DFT results

According to HSE06, a Mg interstitial in glassy O₆₆.₆₇Sn₃₃.₃₃ (mean over sites) (remark: this method failed its lab check; a learned potential made the glass; only 3 of 6 sites gave a value; often metastable; the carrier often lies away from the defect) has a transition level above valence band (+2/+1) of 2.85 eV, a transition level below conduction band (+2/+1) of -0.46 eV, a transition level above valence band (+2/0) of 2.60 eV and a transition level below conduction band (+2/0) of -0.21 eV.
At the DD-RSH-CAM level, O on P's site in β-RuP4 (P-1) (site 2i at 0.27 0.43 0.45) shows a transition level above valence band (+1/0) of 0.87 eV, a transition level below conduction band (+1/0) of 0.90 eV, a transition level above valence band (0/-1) of 1.32 eV and a transition level below conduction band (0/-1) of 0.46 eV.
At the r²SCAN with HSE06 band edges level, interstitial H in Ir3Si5 (P21/c) shows a transition level above valence band (+1/-1) of 1.28 eV and a transition level below conduction band (+1/-1) of 0.22 eV.
According to HSE06, a Zr self-interstitial in orthorhombic Ca₂ZrO₄ (Pbam, orthorhombic) (remark: further charges may be stable) has a transition level above valence band (+1/0) of 4.99 eV and a transition level below conduction band (+1/0) of 0.47 eV.
According to DD-RSH-CAM, a Cl dopant on an O site in β-ZnC₂O₄ (site 4e at 0.2 0.2 0.82) has a transition level above valence band (+1/0) of 4.82 eV, a transition level below conduction band (+1/0) of 2.96 eV, a transition level above valence band (0/-1) of 6.39 eV and a transition level below conduction band (0/-1) of 1.39 eV.
At the r²SCAN with HSE06 band edges level, F on O's site in BaGeSi3O9 (P-6c2) (site 12l at 0.1 0.43 0.11) shows a transition level above valence band (+1/-1) of 4.74 eV and a transition level below conduction band (+1/-1) of 1.26 eV.
According to HSE06, a F dopant on a S site in orthorhombic CaGa₂S₄ (Fddd, orthorhombic) (site 32h at 0.0 0.34 0.5) has a transition level above valence band (+1/-1) of 2.52 eV and a transition level below conduction band (+1/-1) of 1.43 eV.
At the r2SCAN level, the B–Ge complex (B_Si–Ge_Si) in 4H-SiC shows a transition level above valence band (0/-1) of 0.10 eV.